First-principles data

With DFT (r2SCAN), we obtain for Ba2SrAg3 (space group P4/mmm, #123) a plasma frequency of 4.07 eV, a rms Fermi velocity of 4.75 ×10⁵ m/s, a resistivity times mean free path of 15.5 ×10⁻¹⁶ Ω m², a lowest plasma frequency of 3.94 eV, a highest plasma frequency of 4.14 eV and a resistivity times mean free path along best axis of 14.7 ×10⁻¹⁶ Ω m².

Calculations on C8H6N6NiZn (space group C2/c, #15) with r2SCAN+rVV10 (remark: without LO-TO splitting) yield a highest zone-center phonon of 3119 cm⁻¹.

Calculations on the (10-10) surface of Fe6Co5Ni (space group P-3m1, #164) (3.4 Å thick) with DFT (r2SCAN) yield a calculated band gap of 0.00 eV.

Calculations on Cu2ZnSiTe2Se2 (space group Fmm2, #42) (external pressure of 8 GPa) with evGW0@r2SCAN yield a calculated band gap of 0.90 eV.

Calculations on PdV2O6 (space group C2/c, #15) with DFT (r2SCAN) yield an energy above hull of 21 meV/atom, a cohesive energy of 5.42 eV/atom and a density of 4.03 g/cm³.

Calculations on NaLiSbCl6 (space group P-31c) with r2SCAN+rVV10 yield an energy above hull of 48 meV/atom, a cohesive energy of 2.96 eV/atom, a density of 2.78 g/cm³ and a formation energy with spin-orbit coupling of -1.463 eV/atom.

With r2SCAN with spin–orbit coupling, we obtain for free holes in SbAsSe3 (space group P2_1/m, #11) (remark: The undoped crystal's own electrons and holes change the coefficient by 10 μV/K or more up to 10¹⁹ per cm³ at 600 K and up to 10²⁰ at 900 K, and the second set's often at heavier doping and lower temperature too. Those values, of which some even have their sign reversed, hang on the gap, and on giving electrons and holes the same relaxation time. r2SCAN usually makes a gap too narrow. HSE06 gives these bands a gap of 0.54 eV) a Seebeck coefficient at 300 K (doping 1e+18 per cm³) of 583 μV/K, a Seebeck coefficient at 300 K (doping 1e+19 per cm³) of 390 μV/K, a Seebeck coefficient at 300 K (doping 1e+20 per cm³) of 199 μV/K and a Seebeck coefficient at 300 K (doping 1e+21 per cm³) of 56 μV/K.

Calculations on C22H24Te4 (space group P-1, #2) with r2SCAN+D3(BJ) yield a formation energy of 0.01 eV per atom.

Calculations on LaNb3O6 (space group P6_322, #182) with DFT (r2SCAN) yield a density of 6.25 g/cm³, an energy above competing phases of -45 meV/atom and a cohesive energy of 7.01 eV/atom.

Calculations on La6RuSn2 (space group P-62m, #189) with DFT (r2SCAN) yield a magnetic moment of 0.13 μB per atom.

Calculations on BeCd3SeTe3 (space group P3m1, #156) with DFT (PBEsol) yield an electron effective mass of 0.09 electron masses.

Calculations on K2Ca(SeO3)2 (space group R-3m, #166) with DFT (r2SCAN) yield a hole mass (in the ab plane) of 7.0 m_e and a hole mass (along c) of 3.8 m_e.

With r2SCAN+rVV10, we obtain for CuAuBi (space group P-3m1, #164) a formation energy of 0.05 eV per atom.

With DFT (r2SCAN), we obtain for δ-AlO(OH) (space group Pmn2_1, #31) a magnetic moment of 0.00 μB per atom.

Calculations on the (010) surface of MgCd2Se3 (space group Imm2, #44) (outermost layer CdSe, subsurface MgSe, from the bulk band edges) with r2SCAN+rVV10 yield a surface electron affinity of 4.67 eV.

With DFT (r2SCAN), we obtain for ThPt (space group Cmcm) a density of 14.37 g/cm³, an energy above competing phases of -135 meV/atom, a cohesive energy of 7.12 eV/atom and a states at Fermi level of 0.61 per eV per atom.

With DFT (r2SCAN), we obtain for rock-salt RaO (remark: no self-trapped carrier was found) a hole self-trapping energy of 0.00 eV.

Calculations on Na2SnS2Te (space group Imm2, #44) with DFT (PBEsol) yield an electron effective mass of 0.27 electron masses.

With DFT (r2SCAN), we obtain for AlSi2C2N (space group P3m1, #156) a formation energy of -0.70 eV per atom.

With DFT (r2SCAN), we obtain for RhHf2N2 (space group I4/mmm, #139) a unscreened plasma energy of free electrons of 5.29 eV, a least unscreened plasma energy over polarisations of 2.26 eV, a lowest plasmon of 14.95 eV, a sunlight absorbed by an opaque piece of 51 %, a daylight through a 10 nm film of 57 % and a width of hyperbolic range of 0.98 eV.

Calculations on Sr2GeO4 (space group P21/c) with derived from AMSET without the carriers' screening of phonons (r2SCAN's bands fitted to HSE06's, with spin-orbit coupling), and from the phonons' Boltzmann equation (r2SCAN) yield a peak figure of merit with electrons at 900 K for the lattice scaled from 300 K of 0.149.

Calculations on CsBa2Zn2F9 (space group R3m, #160) with hybrid DFT (HSE06) yield a calculated least direct gap of 7.43 eV and a calculated band gap with spin-orbit coupling of 7.42 eV.

With PET-OMAD-S (machine-learned potential), we obtain for Hg3S2Te (space group Imm2, #44) a formation energy of -0.15 eV per atom.

With DFT (r2SCAN), we obtain for Sc2PtZn (space group P4/mmm, #123) a shear modulus of 51.3 GPa, a Young's modulus of 134 GPa, a Poisson ratio of 0.31, a density of 8.13 g/cm³, a hydrostatic bulk modulus of 116 GPa and a universal anisotropy index of 0.80.

With r2SCAN+rVV10, we obtain for C13H13N3O5 (space group P-1, #2) an energy above hull of 358 meV/atom, a cohesive energy of 4.87 eV/atom and a density of 1.54 g/cm³.

Calculations on NaCm3SiS7 (space group P6_3, #173) with DFT (r2SCAN) yield an energy above hull of 25 meV/atom, a cohesive energy of 4.95 eV/atom, a density of 6.58 g/cm³, a net moment of 0.00 μB per formula unit and a formation energy with spin-orbit coupling of -1.779 eV/atom.

Calculations on Be2AlPN4 (space group I-42m, #121) with G₀W₀@r2SCAN, before the exciton yield a calculated band gap by G0W0, before the exciton of 5.69 eV.

Calculations on SrNi2Sn2 (space group P4/nmm, #129) with DFT (r2SCAN) yield a permittivity at 633 nm (ε1) of -6.1 and a permittivity at 633 nm (ε2) of 9.8.

With ωB97X, we obtain for Ba4SnS5 (space group I4/m, #87) a median energy of the optical transitions of 10.67 eV.

Calculations on PrCu2Si2 (space group I4/mmm, #139) with DFT (r2SCAN) yield a shear modulus of 78.9 GPa, a Young's modulus of 193 GPa, a Poisson ratio of 0.23, a density of 6.49 g/cm³, a hydrostatic bulk modulus of 118 GPa and a universal anisotropy index of 0.18.

With DFT (r2SCAN), we obtain for Ti3AlO (space group Pm-3m, #221) a states at the Fermi level of 0.99 per eV per atom.

With r2SCAN+SOC, we obtain for the (110) surface of TaRh2Al (space group P4/mmm, #123) (8.1 Å thick) a density of states within about 0.2 eV of the Fermi level of 0.721 states/eV per atom.